Y2CO (R-3m); DFT-r2SCAN; reflectivity (450 nm) 27 %; reflectivity (550 nm) 29 %; reflectivity (633 nm) 29 %; reflectivity (650 nm) 29 %
SrGeOSe2 (0 0 1) (P212121), Se-terminated, with Sr beneath, from the bulk band edges; DFT-HSE06; VBM depth below vacuum 5.95 eV
rhombohedral Ti5Al2C3(0001)/hexagonal WC(10-11) interface; r²SCAN+rVV10; separation work 4.77 J/m^2; shortest distance across the interface 2.34 angstrom; contact potential across the interface 0.583 eV
SmLiGe2 (Pnma); DFT-r2SCAN; elastic stiffness constant C11 75.4 GPa; elastic stiffness constant C12 41.7 GPa; elastic stiffness constant C13 36.1 GPa; elastic stiffness constant C22 160 GPa; elastic stiffness constant C23 40.4 GPa; elastic stiffness constant C33 126 GPa
Pt2Ni4O9 (P-3c1); r²SCAN+U; magnetization M 0.40 μB/atom
K2MoO9P2 (C2/c); DFT-r2SCAN; constant-volume specific heat capacity at 298 K 0.634 J/g·K
Ag2SrS2 (P-3m1); r²SCAN + spin-orbit coupling; carrier concentration n = p in the undoped material at 900 K 2.8e+16 cm^-3
WBaO2F4 (P2/c); DFT-HSE06; theoretical direct gap Eg^dir 5.89 eV; bandgap calculated with spin–orbit coupling (SOC) 5.80 eV; theoretical smallest same-k valence-to-conduction gap with SOC 5.81 eV
Zr2NiPd (Amm2); DFT-r2SCAN; Drude plasma energy ħΩ_p 3.57 eV; square root of the mean-square Fermi velocity 4.10 ×10⁵ m/s; ρ0 × λ 16.6 ×10⁻¹⁶ Ω m²; lowest free-carrier plasma energy 3.16 eV; max. plasma freq. 3.98 eV; resistivity–mean free path product along the best axis 13.1 ×10⁻¹⁶ Ω m²
alpha-NaFeO2-type SrHfN2 (R-3m), interstitial N; r²SCAN with HSE06 band edges (remark: further charges may be stable); E_ZPL (hole capture, initial charge -1) 0.84 eV; Franck–Condon shift for hole capture at charge -1 0.65 eV
C14H20N2O10 (P-1); r²SCAN+rVV10; E_hull 168 meV atom⁻¹; cohesive energy 4.74 eV/atom; density ρ 1.63 g/cm3
CdRbCl3 (Pnma), Cd_Rb; DFT-HSE06; (1+/0) CTL above the VBM 3.75 eV; (1+/0) CTL below the CBM 1.37 eV; (0/1−) CTL above the VBM 3.99 eV; (0/1−) CTL below the CBM 1.13 eV